Simulation summary

Al1 O4 Sb1 [Pnc2] was studied in PBEsol, where its unit cell volume (12 atoms) equals 122.0 Å³.
Within r²SCAN, Al2 Co1 Pt1 [P21] is found to have a unit cell volume (Z = 2) of 107.7 Å³.
cubic K2SiF6 [Fm-3m] was studied in r²SCAN, where its unit cell volume equals 518.9 Å³, its number of atoms in the cell equals 36 and its volume per atom equals 14.41 Å³.
Within PBEsol, Co1 I1 O6 Sr1 [P312] is found to have a unit cell volume of 118.1 Å³ and a number of atoms in the cell of 9.
Within r2SCAN+rVV10, Sc4As2S3 [C2] is found to have a unit cell volume of 2246 Å³ and a number of atoms in the cell of 108.
LiAgSe [P-43m] was studied in r²SCAN, where its unit cell volume (12 atoms) equals 236.9 Å³.
NbMnSb [F-43m] was studied in r²SCAN, where its unit cell volume (12 atoms) equals 225.0 Å³.
Within r2SCAN0, Hf1 O8 Sr6 [Fm-3m] is found to have a unit cell volume of 1028 Å³ and a number of formula units Z of 4.
Al1 Co8 Ga4 Mn3 [Pm-3m] was studied in SevenNet-0 (machine-learned potential), where its unit cell volume equals 188.6 Å³, its number of formula units Z equals 1 and its volume per atom equals 11.79 Å³.
Within PET-OMAD-S+D3(BJ) (machine-learned potential), Ba4SSe3 [Cmmm] is found to have a unit cell volume of 529.6 Å³ and a number of atoms in the cell of 16.
N4 Zr3 [P63/m] was studied in PBE, where its unit cell volume equals 241.8 Å³ and its number of formula units Z equals 2.
Within r²SCAN, C1 O1 Zr2 [R-3m] is found to have a unit cell volume (hexagonal axes, Z = 6) of 302.4 Å³.
Within r²SCAN, Ac1 Ir2 P1 [P6222] is found to have a unit cell volume of 235.2 Å³, a number of formula units Z of 3 and a volume per atom of 19.60 Å³.
Within r²SCAN, Ag1 Ga1 Mg1 Se3 [Cm] is found to have a unit cell volume (12 atoms) of 305.0 Å³ and a volume per atom of 25.42 Å³.
Mg3 S4 Zn1 [R-3m] was studied in PBEsol, where its unit cell volume (hexagonal axes) equals 408.0 Å³ and its number of formula units Z equals 3.
Within r²SCAN, Ca1 Ru1 Sb2 Te6 [Pm] is found to have a unit cell volume of 673.2 Å³ and a number of formula units Z of 2.